Calculated properties

r2SCAN gives Cr8 Ga1 S16 Zn3 (#160) a rigidity modulus of 45.2 GPa, a modulus of elasticity in tension of 116 GPa, a Poisson's ratio of 0.28, a ρ_calc of 3.96 g/cm³, a bulk modulus (K) of 88.9 GPa and a Ranganathan–Ostoja-Starzewski anisotropy index of 0.22.
r2SCAN predicts that NbAs2 (C2/m) has a bulk modulus B0 of 135 GPa.
r2SCAN+rVV10 gives phosphenic fluoride (#19) a C44 of 15.1 GPa, a C55 of 26.5 GPa and a C66 of 22.6 GPa.
r2SCAN predicts that bismuth orthoborate (#14) has a density of states effective mass for electrons of 2.8 m_0, a Nc at room temperature of 1.1e+20 cm^-3, an energy offset of the second conduction band from the first of 0.00 eV, an effective hole mass of 1.2 m_0, a hole density-of-states effective mass of 1.2 m_0 and a 300 K effective density of valence-band states NV of 3.5e+19 cm^-3.
r2SCAN gives Au1 La2 N1 Ru1 (#123) a La 5d orbital occupancy per atom of 2.0, a barycentre of the filled part of the La 5d band referenced to the Fermi energy of -2.71 eV, a La 4f orbital occupancy per atom of 0.2, a barycentre of the filled part of the La 4f band referenced to the Fermi energy of -2.39 eV, a Ru 4d orbital occupancy per atom of 6.9 and a barycentre of the filled part of the Ru 4d band referenced to the Fermi energy of -2.40 eV.
r2SCAN gives F6 Pd1 Tl1 Zn1 (#74) a me* of 8.00 m_0.
r2SCAN+rVV10 shifted to the HSE06 gap predicts that H1 Ir1 S2 (#11) has a calculated energy difference ΔE (absorption onset minus band gap) of 0.24 eV, a direct absorption onset at α = 10 μm⁻¹ of 2.97 eV, an absorption coefficient at 589 nm from direct transitions of 0.00 per μm and a limiting efficiency of a 0.5-micrometre-thick solar cell based on the direct absorption spectrum of 10.6 %.
r2SCAN+rVV10, against HSE06's band edges predicts that a F interstitial defect in arsenic trioxide (#4) has an EA − EV of 1.51 eV and an ionisation energy of the defect's deepest level with respect to the closer band edge of 1.51 eV.
r2SCAN+rVV10 gives Se3 Y1 (#5) a C44 of 13.2 GPa, a C55 of 20.4 GPa, a C66 of 5.6 GPa, a C15 of -7.2 GPa, a C25 of -5.9 GPa and a C35 of -2.4 GPa.
r2SCAN+rVV10 with HSE06 band edges gives the cubic NaBr(100)/orthorhombic GeSe(100) heterojunction a valence-band offset (NaBr minus GeSe) of -1.99 eV and a conduction-band offset (NaBr minus GeSe) of 2.02 eV.
r2SCAN predicts that Cr1 H1 Pd3 (#221) has a Cr 3d orbital occupancy per atom of 4.8, a barycentre of the filled part of the Cr 3d band referenced to the Fermi energy of -1.64 eV, a Pd 4d orbital occupancy per atom of 9.4, a barycentre of the filled part of the Pd 4d band referenced to the Fermi energy of -2.91 eV, a H 1s orbital occupancy per atom of 1.0 and a barycentre of the filled part of the H 1s band referenced to the Fermi energy of -7.86 eV.
r2SCAN predicts that As3 Co4 Ge1 (#6) has a ρλ along the worst axis of 27.9 ×10⁻¹⁶ Ω m² and a current spin polarisation P of -4 %.